Simulation summary

Q: What does PET-OMAD-S (machine-learned potential) give for monoclinic Zn$_3$In$_2$Si$_3$N$_8$ (#6)?
A: The volume of the unit cell (Z = 1) is 185.0 Å³.

Q: What does optB88-vdW give for rhombohedral ScLiSSe (#160)?
A: The volume of the unit cell (hexagonal axes, 12 atoms) is 254.9 Å³.

Task: estimate the DFT (r2SCAN) result for cubic WRh$_7$ (#225).
Answer: volume of the unit cell 445.1 Å³, number of formula units Z 4 and volume per atom 13.91 Å³

Q: What does r²SCAN+rVV10 give for CuTiSbS4 (P21/m)?
A: The volume of the unit cell is 294.3 Å³ and the number of formula units Z is 2.

Task: estimate the DFT-PBEsol result for rhombohedral BaTiO$_3$ (#160).
Answer: volume of the unit cell (hexagonal axes) 192.0 Å³ and number of formula units Z 3

Q: What does DFT-PBE give for Dy2Fe12P7 (P-6)?
A: The volume of the unit cell is 252.6 Å³ and the number of atoms in the cell is 21.

Q: What does DFT-PBEsol give for CsCNS (Pnma)?
A: The volume of the unit cell (Z = 4) is 409.7 Å³.

Task: estimate the SevenNet-0 (machine-learned potential) result for cubic Co$_3$NiSi$_8$ (#221).
Answer: volume of the unit cell (Z = 1) 155.4 Å³

Task: estimate the DFT (r2SCAN) result for tetragonal CsRh$_4$GeSiAs (#129).
Answer: volume of the unit cell 329.4 Å³, number of formula units Z 2 and volume per atom 20.59 Å³

Q: What does MS1 give for cubic ZnO (#216)?
A: The volume of the unit cell is 96.90 Å³, the number of atoms in the cell is 8 and the volume per atom is 12.11 Å³.

Task: estimate the DFT-PBEsol result for BaZnAl3 (I4mm).
Answer: volume of the unit cell 220.0 Å³ and number of atoms in the cell 10

Task: estimate the MEAM (force field) result for MnCo3 (Pmmm).
Answer: volume of the unit cell (4 atoms) 44.81 Å³

Task: estimate the PBE+D3 result for tetragonal SbO$_2$ (#141).
Answer: volume of the unit cell (12 atoms) 187.9 Å³

Task: estimate the hybrid DFT (HSE06) result for tetragonal Ta$_{10}$VMo (#139).
Answer: volume of the unit cell (Z = 2) 419.3 Å³

Task: estimate the hybrid DFT (HSE06) result for chalcopyrite AgFeSe$_2$.
Answer: volume of the unit cell 394.3 Å³, number of formula units Z 4 and volume per atom 24.64 Å³

Q: What does MACE-MPA-0 (machine-learned potential) give for tetragonal YScGa$_2$N$_4$ (#99)?
A: The volume of the unit cell (8 atoms) is 94.46 Å³.

Q: What does RPBE+D3 give for rhombohedral TlGaSeTe (#160)?
A: The volume of the unit cell (hexagonal axes, 12 atoms) is 372.7 Å³.

Task: estimate the DFT (r2SCAN) result for ScNiPt2 (P4/mmm).
Answer: volume of the unit cell (4 atoms) 59.00 Å³

Task: estimate the DFT (r2SCAN) result for monoclinic Sr$_3$RuO$_6$ (#14).
Answer: volume of the unit cell (20 atoms) 291.0 Å³

Q: What does r²SCAN+U give for orthorhombic MnTiO$_4$ (#31)?
A: The volume of the unit cell (Z = 2) is 118.3 Å³.

Q: What does EAM (force field) give for tetragonal Co$_4$Cu$_3$ (#139)?
A: The volume of the unit cell (14 atoms) is 160.3 Å³.

Q: What does DFT-PBEsol give for monoclinic AlGa$_3$Se$_4$ (#5)?
A: The volume of the unit cell is 375.2 Å³ and the number of formula units Z is 2.

Q: What does DFT-PBEsol give for tetragonal Mg$_{12}$Zn$_2$AlGa (#123)?
A: The volume of the unit cell is 320.0 Å³, the number of atoms in the cell is 16 and the volume per atom is 20.00 Å³.

Q: What does DFT-PBEsol give for tetragonal Hf$_5$Ru$_4$Co (#123)?
A: The volume of the unit cell (10 atoms) is 162.4 Å³.